First-principles data

YWN3 (#6) by PET-OMat-S (machine-learned potential) -> conventional cell volume 77.60 Å³, number of atoms in the cell 5
bcc Rb by PET-MAD-S 1.6 (machine-learned potential) -> conventional cell volume (2 atoms) 187.3 Å³